DFT results

Crystal	Symmetry	Method	Result
Mo₄NbV₅	P4/mmm	r2SCAN	Im ε_inter at ħω = 0.5 eV 102; Im ε_inter at ħω = 0.75 eV 44; Im ε_inter at ħω = 1 eV 31; Im ε_inter at ħω = 1.25 eV 28; Im ε_inter at ħω = 1.5 eV 28; Im ε_inter at ħω = 2 eV 28
Ba₂Cr₃O₈Y	P4/mmm	r²SCAN+U	Im ε_inter at ħω = 0.5 eV 0.10; Im ε_inter at ħω = 0.75 eV 0.12; Im ε_inter at ħω = 1 eV 0.21; Im ε_inter at ħω = 1.25 eV 0.58; Im ε_inter at ħω = 1.5 eV 1.7; Im ε_inter at ħω = 2 eV 0.74
AgCo₂Se₄	Fd3̄m	r2SCAN	Im ε_inter at ħω = 3 eV 9.0; Im ε_inter at ħω = 5 eV 3.5
GaMoNb₁₄	P4/mmm	r2SCAN	Im ε_inter at ħω = 0.5 eV 110; Im ε_inter at ħω = 0.75 eV 77; Im ε_inter at ħω = 1 eV 52; Im ε_inter at ħω = 1.25 eV 40; Im ε_inter at ħω = 1.5 eV 34; Im ε_inter at ħω = 2 eV 22
Se₄Y₅Zn	I4/m	r2SCAN	Im ε_inter at ħω = 3 eV 5.5; Im ε_inter at ħω = 5 eV 5.1
CaLaMg₂	P4/mmm	r2SCAN	Im ε_inter at ħω = 3 eV 8.0; Im ε_inter at ħω = 5 eV 3.4
Cl₆KRe	F4̄3m	r²SCAN+rVV10	Im ε_inter at ħω = 0.5 eV 0.20; Im ε_inter at ħω = 0.75 eV 0.01; Im ε_inter at ħω = 1 eV 0.00; Im ε_inter at ħω = 1.25 eV 0.09; Im ε_inter at ħω = 1.5 eV 0.16; Im ε_inter at ħω = 2 eV 0.63
PtSr	Cmcm	r2SCAN	Im ε_inter at ħω = 0.5 eV 28; Im ε_inter at ħω = 0.75 eV 21; Im ε_inter at ħω = 1 eV 17; Im ε_inter at ħω = 1.25 eV 19; Im ε_inter at ħω = 1.5 eV 18; Im ε_inter at ħω = 2 eV 12
Al₁₁Ni₄	P1̄	r2SCAN	Im ε_inter at ħω = 0.5 eV 106; Im ε_inter at ħω = 0.75 eV 80; Im ε_inter at ħω = 1 eV 63; Im ε_inter at ħω = 1.25 eV 45; Im ε_inter at ħω = 1.5 eV 40; Im ε_inter at ħω = 2 eV 28
GaNiSn	F4̄3m	r2SCAN	Im ε_inter at ħω = 3 eV 10; Im ε_inter at ħω = 5 eV 8.8
Y5Bi4Te	Immm	r²SCAN+rVV10	Im ε_inter at ħω = 3 eV 12; Im ε_inter at ħω = 5 eV 8.6
STa₂	P4/nmm	r²SCAN+rVV10	Im ε_inter at ħω = 0.5 eV 72; Im ε_inter at ħω = 0.75 eV 55; Im ε_inter at ħω = 1 eV 44; Im ε_inter at ħω = 1.25 eV 39; Im ε_inter at ħω = 1.5 eV 26; Im ε_inter at ħω = 2 eV 17
Hf2RhPt	Pmc21	r2SCAN	Im ε_inter at ħω = 0.5 eV 67; Im ε_inter at ħω = 0.75 eV 45; Im ε_inter at ħω = 1 eV 31; Im ε_inter at ħω = 1.25 eV 19; Im ε_inter at ħω = 1.5 eV 18; Im ε_inter at ħω = 2 eV 16
I₃La₃Pb	I4₁32	r²SCAN+rVV10	Im ε_inter at ħω = 0.5 eV 42; Im ε_inter at ħω = 0.75 eV 17; Im ε_inter at ħω = 1 eV 5.0; Im ε_inter at ħω = 1.25 eV 2.3; Im ε_inter at ħω = 1.5 eV 3.0; Im ε_inter at ħω = 2 eV 4.9
Mo₅W₄	I4/mmm	r2SCAN	Im ε_inter at ħω = 0.5 eV 25; Im ε_inter at ħω = 0.75 eV 25; Im ε_inter at ħω = 1 eV 22; Im ε_inter at ħω = 1.25 eV 18; Im ε_inter at ħω = 1.5 eV 20; Im ε_inter at ħω = 2 eV 29
NpRu₂Si₂	I4/mmm	r2SCAN	Im ε_inter at ħω = 3 eV 12; Im ε_inter at ħω = 5 eV 9.7